Calculated properties

amorphous germanium-antimony-sulfur (35 at.% Ge, 15 at.% Sb and 50 at.% S) was studied in r2SCAN with HSE06's shift (remark: a learned potential made the glass), where its optical constant n at 1550 nm equals 3.014.

Ca3NiC4 in C2/m was studied in HSE06, where its calculated energy band gap equals 0.00 eV.

ScHfZn6 in Amm2 was studied in r²SCAN, where its Sc 3d electron count per atom (filled states) equals 2.4, its centroid of the occupied Sc 3d PDOS (E_F = 0) equals -1.74 eV, its Hf 5d electron count per atom (filled states) equals 4.0, its centroid of the occupied Hf 5d PDOS (E_F = 0) equals -2.04 eV, its Zn 3d electron count per atom (filled states) equals 9.9 and its centroid of the occupied Zn 3d PDOS (E_F = 0) equals -7.53 eV.

Interstitial H in magnesium aluminate spinel in Fd-3m was studied in HSE06, where its (+/−) charge transition level above the VBM equals 5.09 eV and its (+/−) charge transition level below the CBM equals 2.09 eV.

Within HSE06, ZrMoN2 in Pnma is found to have a volumetric mass density of 8.26 g/cm3 and a ΔE vs. competing phases of -36 meV atom⁻¹.

Fe2RuI8 in C2/m was studied in r2SCAN+U+rVV10, where its effective mass of electrons equals 4.30 m_e.

MgHf in P-6m2 was studied in r2SCAN+rVV10, where its magnetic moment per atom equals 0.00 μB per atom.

AgGeTe4 in P21/m was studied in r2SCAN+rVV10, where its Ag 4d electron count per atom (filled states) equals 9.8, its centroid of the occupied Ag 4d PDOS (E_F = 0) equals -4.53 eV, its Ge 4s electron count per atom (filled states) equals 1.8, its centroid of the occupied Ge 4s PDOS (E_F = 0) equals -7.32 eV, its Ge 4p electron count per atom (filled states) equals 2.3 and its Te 5s electron count per atom (filled states) equals 1.9.

La3RuAg2 in Immm was studied in r²SCAN, where its dip position in the reflection spectrum equals 510 nm and its reflectance R(λ_dip) equals 48 %.

BaCaAu4In2 in R-3m was studied in r²SCAN, where its In 5p electron count per atom (filled states) equals 2.6 and its centroid of the occupied In 5p PDOS (E_F = 0) equals -2.96 eV.

Within r²SCAN, CaPt3B2 in P6/mmm is found to have a formation energy of -0.60 eV per atom.

C at the O position (site 3 of 4) in TaVO5 in Pnma (1 out of 20) was studied in LDA+U, where its net spin magnetisation per cell equals 2 μB.

MgCu4S3Te2 in R3m was studied in MACE-MPA-0 (machine-learned potential), where its frequency of the lowest Γ-point optical mode (negative values denote imaginary frequencies) equals 20.79 cm-1.

Within r²SCAN, Sc3AlO6 in Cmc21 is found to have an incompressibility of 176 GPa.

Within r2SCAN+rVV10, C4H8Cl3NO in Cc is found to have a N quadrupolar coupling magnitude of 3.88 MHz and a N NQR frequency ν_NQR (highest line) of 3.00 MHz.

Li3B7O12 in P-1 was studied in r²SCAN, where its frequency ω of the strongest infrared-active mode equals 908 cm-1, its integrated molar absorption coefficient of the strongest IR band equals 1903 km/mol, its sum of IR intensities equals 18553 km/mol and its highest polar longitudinal optical phonon frequency equals 1538 cm-1.